Formula & Symmetry & System & Functional & Remark & Result \\
\hline
Zr3PoCl7 & P1 & - & r2SCAN+rVV10 shifted to the HSE06 gap & - & calculated absorption onset relative to the band gap 0.04 eV; E_onset (direct absorption, α = 10/μm) 2.57 eV; direct contribution to the absorption coefficient at 589 nm 4.8 per μm; ideal PCE at 0.5 μm absorber thickness (direct transitions only) 25.4 % \\
BiRhSbO6 & P-31c & - & r2SCAN & - & magnitude of the spin contribution to the rhodium magnetic moment in the presence of SOC 0.34 μB; total spin magnetization with SOC 0.76 μB per formula unit \\
Zr5Si2P2 & Cmce & - & r2SCAN & - & mean atomic volume 18.3 Å3/atom \\
gallium sesquitelluride (Ga2Te3) & Cc & tellurium vacancy (VTe), site 4a at 0.13 0.42 0.36 & r2SCAN+rVV10 with HSE06 band edges & - & 0–0 transition energy for hole capture starting from charge state -1 0.91 eV; lattice relaxation energy for hole capture by the -1 charge state 0.29 eV; average vibrational quantum for hole capture by a center of charge -1 12 meV; Huang–Rhys factor (lower bound) for hole capture in the -1 charge state 23.8; ΔE_b (classical, nonradiative hole capture, q = -1) 0.34 eV; peak emission energy E_em for hole capture at charge -1 (if radiative) 0.62 eV \\
Ho2Cu(SO4)2(TeO3)2 & P-1 & at 300 K & r2SCAN & - & frequency below which phonons contribute 50% of κ_L in 100 nm grains 53 cm-1; frequency below which phonons contribute 90% of κ_L in 100 nm grains 264 cm-1 \\
Hf4NiPtSi6 & Fmm2 & - & r2SCAN+rVV10 & doubtful: it includes the strain energy of another functional's geometry & ΔE_f -0.71 eV per atom \\
SrCrO4 & I41/a & Tm on Sr's site & HSE06 & further charges may be stable; 4f levels left out & ε(1+/0) − E_v 2.97 eV; E_c − ε(1+/0) 0.88 eV \\
monoclinic As2Se3 & P21/c & As vacancy, site 4e at 0.11 0.18 0.49, in the growth that favours it most & r2SCAN+rVV10 with HSE06 band edges & further charges may be stable & formation energy E_f of the defect with charge +1 for a Fermi level at the top of the valence band 0.26 eV; formation energy E_f of the defect with charge 0 for a Fermi level at the top of the valence band 1.08 eV; formation energy E_f of the defect with charge -1 for a Fermi level at the top of the valence band 1.88 eV; formation energy E_f of the defect with charge -3 for a Fermi level at the top of the valence band 5.00 eV \\